Computed values

Q: What does r²SCAN+U give for KCe2InBr8 (space group #10)?
A: The distance to the convex hull is 64 meV atom⁻¹ and the ρ_calc is 3.73 g/cm^3.

Task: estimate the r²SCAN+rVV10 with HSE06 band edges result for Co on Cu's site in AgCuAl2Te4 (space group I-42m) (remark: further charges may be stable).
Answer: zero-phonon energy for electron capture at a centre of charge +1 0.96 eV, relaxation energy for electron capture in charge state +1 0.34 eV, average vibrational quantum for electron capture by a centre of charge +1 14 meV, Huang–Rhys factor (lower bound) for electron capture in the +1 charge state 24.1, classical barrier for nonradiative electron capture in the +1 charge state 0.29 eV and luminescence band maximum for radiative capture of an electron by the defect with charge +1 0.62 eV

Q: What does DFT (PBEsol) give for B7NP6 (space group #146) (remark: without LO-TO splitting)?
A: The highest phonon wavenumber at q = 0 (without LO–TO splitting) is 861 cm-1.

Task: estimate the HSE06 with spin–orbit coupling result for electrons in K2AuP (space group Cmcm).
Answer: maximum PF/τ at 300 K 6.7 ×10¹⁰ W/(m K² s), maximum PF/τ at 600 K 17 ×10¹⁰ W/(m K² s) and maximum PF/τ at 900 K 28 ×10¹⁰ W/(m K² s)